Crystal	Space group	Functional	Remark	Result
YSc2AuN	P4/mmm	DFT-r2SCAN	-	unit cell volume 91.85 Å³; number of formula units Z 1
Fe4O5	Cmcm	r2SCAN+U, at 300 K with vibrations	-	cell volume (Z = 4) 365.4 Å³
Pt2Ni3B2	C2/m	DFT-PBEsol	-	volume of the conventional unit cell 144.7 Å³; number of formula units Z 2
TaTiCo6	I4mm	DFT-r2SCAN	doubtful	unit cell volume (16 atoms) 190.3 Å³
W3MoS8	P-6m2	CHGNet 0.3.0+D3(BJ) (machine-learned potential)	-	volume of the conventional unit cell 212.3 Å³; number of formula units Z 1
Zn3BeS4	P63mc	DFT-r2SCAN	-	unit cell volume 291.0 Å³; number of atoms in the cell 16; volume per atom 18.19 Å³
B31 manganese phosphide	-	DFT-PBE	-	cell volume V (8 atoms) 95.56 Å³
ScHfCu4Ga2	P4/mmm	DFT (LDA)	doubtful: it relaxed to a cell whose proportions differ from the given one's by over 8%	unit-cell volume (Z = 1) 113.3 Å³
Hf3Pd4Bi4	P-43m	DFT-r2SCAN	-	unit cell volume (Z = 1) 264.8 Å³; volume per atom 24.07 Å³
WNb	Cmme	DFT-r2SCAN	-	unit cell volume 134.7 Å³; number of atoms in the cell 8; volume per atom 16.83 Å³
ScTiN2	Fd-3m	DFT-r2SCAN	-	unit cell volume (64 atoms) 659.2 Å³
CaSr4Se3S2	Cm	DFT-r2SCAN	-	volume of the unit cell 573.0 Å³; number of formula units Z 2; volume per atom 28.65 Å³
Cu4SnSiO8	I-4	MACE-MPA-0 (machine-learned potential)	-	cell volume V 350.0 Å³; number of formula units Z 2
Ba3ZrHf2O9	P-3m1	DFT-PBE	-	unit cell volume (15 atoms) 224.4 Å³
Y4Sb3Bi	Cmmm	DFT-r2SCAN	-	unit cell volume (Z = 2) 485.6 Å³
Na5LiO6	R32	DFT-HSE06	-	unit-cell volume (hexagonal axes, 36 atoms) 439.0 Å³